{"formula": "ordered Na₀.₂Li₀.₈F", "sg": "Cmc2₁", "xc": "r2SCAN, harmonic", "r2SCAN phonon entropy Sph(298 K) [J/(mol K)]": 39.6, "highest q = 0 phonon frequency from the analytic part of the r2SCAN dynamical matrix [cm-1]": 599, "max. imag. phonon freq. (r2SCAN, listed as negative, 0 if none) [cm-1]": 0, "frequency of the lowest-lying optic mode at the Brillouin-zone centre (r²SCAN, imaginary taken as negative) [cm-1]": 102, "mean vibrational frequency from the r²SCAN functional [cm-1]": 330, "ZPVE (r²SCAN) [meV per atom]": 61.4}
{"formula": "Heusler ZrPd₂In", "xc": "PET-OMAD-S (machine-learned potential)", "wavenumber of the lowest-lying optical phonon at the Brillouin zone centre (negative if imaginary) [cm-1]": 83.88, "mean coefficient of linear thermal expansion at T = 300 K [ppm/°C]": 14.47, "mode-averaged Grüneisen parameter at T = 300 K": 2.670, "Cp(300 K) [J/(mol K)]": 100.28, "entropy (298.15 K) [J/(mol K)]": 170.60}
{"formula": "Rb₂PdP₂", "sg": "Cmcm", "xc": "r2SCAN+rVV10", "vibrational entropy S_vib at T = 50 K [J/(mol K)]": 38.0, "vibrational entropy S_vib at T = 100 K [J/(mol K)]": 88.0, "vibrational entropy S_vib at T = 200 K [J/(mol K)]": 157.0, "vibrational entropy S_vib at T = 298 K [J/(mol K)]": 202.0, "vibrational entropy S_vib at T = 600 K [J/(mol K)]": 286.0, "vibrational entropy S_vib at T = 1000 K [J/(mol K)]": 349.5}
{"formula": "Ni2SnSb", "sg": "P-6m2", "case": "+2.25% biaxial strain in the (11-20) plane, other dimensions held", "xc": "PBEsol+DMFT", "electronic specific-heat coefficient γ [mJ/(mol K²)]": 6.932}